DFT results

crystal	symmetry	method	width of hyperbolic range [eV]	mean interband ε2 from 800 to 2500 nm
La2MgZn4In3	P-4m2	r²SCAN	0.00	29